formula	symmetry	method	result
tetragonal Pd5InSe2 (palladium indium selenide)	#139	r2SCAN	unit cell volume 303.4 Å³; number of atoms in the cell 16
Tl2Ba2CaCu2O8	I4/mmm	BEEF-vdW	volume of the unit cell 466.5 Å³; number of formula units Z 2
Ga6AlBN4As4	P1	PET-OMat-S+D3(BJ) (machine-learned potential)	unit-cell volume 249.7 Å³; number of atoms in the cell 16
tetragonal intermetallic Li2InSn	#123	r²SCAN+rVV10	unit cell volume (4 atoms) 77.40 Å³
orthorhombic Sr2ZrO4 (strontium zirconium oxide)	#55	rigid-ion Morse (force field)	unit cell volume 216.2 Å³; number of atoms in the cell 14; volume per atom 15.44 Å³
monoclinic Nb2Se5 (niobium selenide)	#12	PBEsol	cell volume V 392.2 Å³; number of atoms in the cell 14
Ni2O3	R-3	r²SCANh	unit cell volume (hexagonal axes) 267.9 Å³; number of atoms in the cell 30; volume per atom 8.930 Å³
tetragonal (NO)(ClF4)	#108	HSE06+D3	unit cell volume (Z = 4) 407.4 Å³
Y2Ni5Ga4	Fmmm	r2SCAN	conventional cell volume (44 atoms) 690.4 Å³; volume per atom 15.69 Å³
trigonal ordered Ge0.625Sn0.375	#156	PBE	unit cell volume 226.9 Å³; number of atoms in the cell 8
orthorhombic lithium indium ditelluride	#74	PBEsol	unit-cell volume 837.8 Å³; number of formula units Z 8; volume per atom 26.18 Å³
rhombohedral intermetallic CuIn	#166	PBEsol	unit cell volume (hexagonal axes, Z = 3) 103.8 Å³
monoclinic P3Sb	#6	PBEsol	unit-cell volume (4 atoms) 80.15 Å³
Heusler ScCu2Ga	Fm-3m	PET-OMAD-S (machine-learned potential)	cell volume V (16 atoms) 226.9 Å³
gamma-germanium(IV) nitride	#227	PET-MAD-S 1.6 (machine-learned potential)	unit cell volume 552.7 Å³; number of formula units Z 8; volume per atom 9.869 Å³
trigonal TaFeTe2 (tantalum iron telluride)	#156	r²SCAN+D3(BJ)	volume of the conventional unit cell (Z = 1) 96.97 Å³; volume per atom 24.24 Å³